Simulation summary

[r²SCAN+rVV10] C2H5Cd2N5O8S2 [P-1, no. 2]: energy above hull = 81 meV/atom, cohesive energy = 4.33 eV/atom, density = 3.45 g/cm³
[r2SCAN] NaPO2F2 [P-1]: energy above hull = 0.0 meV/atom, cohesive energy = 4.64 eV/atom, density = 2.39 g/cm³
[r²SCAN+rVV10] Cl2 F1 Pm1 [R3m, no. 160] (remark: 4f levels left out): energy above hull = 28 meV/atom, density = 4.34 g/cm³
[r²SCAN+rVV10] C2H2N4O3 [P21/c, no. 14]: energy above hull = 440 meV/atom, cohesive energy = 4.62 eV/atom, density = 2.00 g/cm³
[r2SCAN] Am1 Na1 O6 Ra2 [Fm-3m, no. 225]: energy above hull = 7 meV/atom, cohesive energy = 4.76 eV/atom, density = 8.45 g/cm³, formation energy with spin-orbit coupling = -2.558 eV/atom
[r2SCAN] K1 Mg6 O24 P7 [P21/m, no. 11]: energy above hull = 0.0 meV/atom, cohesive energy = 5.45 eV/atom, density = 3.08 g/cm³
[r2SCAN] F8 Na2 Pb1 Zn1 [Cmmm, no. 65]: energy above hull = 48 meV/atom, cohesive energy = 3.66 eV/atom, density = 4.62 g/cm³, formation energy with spin-orbit coupling = -2.508 eV/atom
[r²SCAN+rVV10] Bi2 Se3 [P21/m, no. 11]: energy above hull = 13 meV/atom, cohesive energy = 3.07 eV/atom, density = 7.12 g/cm³, formation energy with spin-orbit coupling = -0.319 eV/atom [lab value: Bi2 Se3 (R-3m): cohesive energy 2.62 eV per atom (heats of formation), formation enthalpy -0.2901 eV/atom; Bi2 Se3 (hexagonal, R-3m): density 7.5 g/cm³ (298 K)]
[r2SCAN] Ga1 H5 Li2 [I41/amd, no. 141]: energy above hull = 31 meV/atom, cohesive energy = 2.42 eV/atom, density = 1.77 g/cm³
[r²SCAN+rVV10] C14H12ClCoN11 [P21, no. 4]: energy above hull = 184 meV/atom, cohesive energy = 5.05 eV/atom, density = 1.77 g/cm³
[r²SCAN+U] Fe2 Na3 O6 Sb1 [C2/m, no. 12]: energy above hull = 0.0 meV/atom, density = 4.84 g/cm³, formation energy with spin-orbit coupling = -1.786 eV/atom
[r²SCAN+rVV10] C11H15N3OS [P-1]: energy above hull = 166 meV/atom, cohesive energy = 4.66 eV/atom, density = 1.38 g/cm³
[r²SCAN+rVV10] I3 Sr1 [P-1, no. 2]: energy above hull = 51 meV/atom, cohesive energy = 2.98 eV/atom, density = 4.56 g/cm³, formation energy with spin-orbit coupling = -1.394 eV/atom
[r²SCAN+U] F10 Mn3 Rb4 [I4/mmm, no. 139]: energy above hull = 0.0 meV/atom, density = 4.17 g/cm³
[r2SCAN] Ce1 Na2 P2 [P-3m1, no. 164]: energy above hull = 43 meV/atom, cohesive energy = 3.54 eV/atom, density = 3.46 g/cm³
[r2SCAN] SrPdF6 [R-3m]: energy above hull = 7 meV/atom, cohesive energy = 3.97 eV/atom, density = 4.89 g/cm³
[r2SCAN] Ag2 Ge1 S2 Se2 Sr1 [C2, no. 5]: energy above hull = 7 meV/atom, cohesive energy = 3.63 eV/atom, density = 5.13 g/cm³
[r²SCAN+rVV10] Cs2 Ni1 P2 S6 [P21/c, no. 14]: energy above hull = 0.0 meV/atom, cohesive energy = 3.78 eV/atom, density = 3.38 g/cm³
[r²SCAN+rVV10] C6H12Cl6N8O2P6 [P-1, no. 2]: energy above hull = 159 meV/atom, cohesive energy = 4.19 eV/atom, density = 2.04 g/cm³
[r2SCAN] Na2LiP3O9·4H2O [P-1]: energy above hull = 26 meV/atom, cohesive energy = 4.38 eV/atom, density = 2.11 g/cm³
[r²SCAN+U] Ag2 Fe1 O8 Rb1 V2 [P-3, no. 147]: energy above hull = 0.0 meV/atom, density = 5.07 g/cm³
[r²SCAN+U+rVV10] KCu2TeCl8 [P-1]: energy above hull = 50 meV/atom, density = 3.05 g/cm³, formation energy with spin-orbit coupling = -0.942 eV/atom
[r²SCAN+rVV10] C17H14ClFN2O [P-1, no. 2]: energy above hull = 278 meV/atom, cohesive energy = 5.08 eV/atom, density = 1.49 g/cm³
[r2SCAN] NaSc(BH4)4 [Cmcm]: energy above hull = 0.0 meV/atom, cohesive energy = 3.36 eV/atom, density = 0.99 g/cm³